HSE predicts that Ag₂B₂SeTe₃ (No. 5) has a unit cell volume (16 atoms) of 364.6 Å³ and a volume per atom of 22.79 Å³.
rev-vdW-DF2 predicts that RbAs₄N₃O₆ (No. 191) has a unit cell volume of 233.7 Å³, a number of formula units Z of 1 and a volume per atom of 16.70 Å³.
HSE gives Nb₃N₅ (No. 63) a unit cell volume (32 atoms) of 405.0 Å³.
r²SCAN gives Cs₄TlSb₃ (No. 25) a unit cell volume (Z = 1) of 392.9 Å³.
BEEF-vdW gives WIr₂Rh (No. 63) a unit cell volume of 235.5 Å³, a number of atoms in the cell of 16 and a volume per atom of 14.72 Å³.
GGA-PBEsol predicts that V3Ru (Pm-3n) has a unit cell volume of 104.9 Å³, a number of formula units Z of 2 and a volume per atom of 13.11 Å³.
GGA-PBEsol predicts that Au₅Pd₃Sn₈ (No. 164) has a unit cell volume (Z = 1) of 340.5 Å³ and a volume per atom of 21.28 Å³.
r²SCAN predicts that TiPt₂ (No. 71) has a unit cell volume (Z = 2) of 91.50 Å³.
GGA-PBE predicts that antifluorite K2O (Fm-3m) has a unit cell volume (12 atoms) of 272.0 Å³.
AM05 predicts that La₂YScO₆ (No. 146) has a unit cell volume (hexagonal axes) of 432.6 Å³ and a number of atoms in the cell of 30.
GGA-PBEsol predicts that TiAs (P63/mmc) has a unit cell volume (8 atoms) of 134.4 Å³.
HSE predicts that Hf(SeO3)2 (P21/c) has a unit cell volume (18 atoms) of 292.9 Å³.
vdW-DF3-opt2 predicts that NbAl3 (Pm-3m) has a unit cell volume (Z = 1) of 63.63 Å³ and a volume per atom of 15.91 Å³.
GGA-PBE predicts that K₉Fe₂Sn₂ (No. 63) has a unit cell volume of 2310 Å³ and a number of formula units Z of 4.
SevenNet-l3i5 (machine-learned potential) gives Hg₅S₃SeTe (No. 160) a unit cell volume (hexagonal axes) of 710.8 Å³, a number of formula units Z of 3 and a volume per atom of 23.69 Å³.
r²SCAN gives TlAgS (No. 62) a unit cell volume of 291.7 Å³ and a number of formula units Z of 4.
r²SCAN+rVV10 predicts that CsNaPtTe₃ (No. 11) has a unit cell volume (Z = 2) of 448.9 Å³.
rev-vdW-DF2 predicts that CsTaCl₆ (cesium hexachlorotantalate) (No. 216) has a unit cell volume (32 atoms) of 1046 Å³.
PET-OMAD-S (machine-learned potential) predicts that Ti₅Zr (No. 189) has a unit cell volume of 106.1 Å³ and a number of formula units Z of 1.
GGA-PBE gives PbTiSe₃ (No. 38) a unit cell volume of 281.2 Å³ and a number of atoms in the cell of 10.
r²SCAN+rVV10 gives BaPtAgBi2 (P4/nmm) a unit cell volume of 272.6 Å³ and a number of atoms in the cell of 10.
HSEsol predicts that SrCaRu₂Ge₂ (No. 99) has a unit cell volume of 128.6 Å³, a number of formula units Z of 1 and a volume per atom of 21.44 Å³.
r²SCAN+rVV10 gives Zr₂S₅ (No. 63) a unit cell volume of 672.3 Å³ and a number of formula units Z of 4.
r²SCAN predicts that GaAlAs₂ (No. 26) has a unit cell volume (8 atoms) of 182.6 Å³.
MACE-MPA-0 (machine-learned potential) predicts that HgScOSe (No. 12) (remark: doubtful: it relaxed to a cell whose proportions differ from the given one's by over 8%) has a unit cell volume of 327.5 Å³ and a number of atoms in the cell of 16.
r²SCAN gives MgTiTe₂ (No. 164) a unit cell volume (Z = 1) of 101.5 Å³ and a volume per atom of 25.37 Å³.
r²SCAN+SOC gives La₃P₂Te (No. 71) a unit cell volume of 358.9 Å³, a number of formula units Z of 2 and a volume per atom of 29.91 Å³.
r²SCAN predicts that CaCuAs₂ (No. 63) has a unit cell volume of 317.0 Å³ and a number of atoms in the cell of 16.
GGA-PBE predicts that In₆NSb₅ (No. 115) has a unit cell volume of 386.2 Å³, a number of formula units Z of 1 and a volume per atom of 32.18 Å³.
PET-OMat-S (machine-learned potential) predicts that LiCuS (No. 111) has a unit cell volume (Z = 4) of 172.6 Å³.
r²SCAN gives V₂WMn₃ (No. 123) a unit cell volume of 79.98 Å³ and a number of atoms in the cell of 6.
HSE gives OsGe (P213) a unit cell volume of 116.2 Å³, a number of formula units Z of 4 and a volume per atom of 14.53 Å³.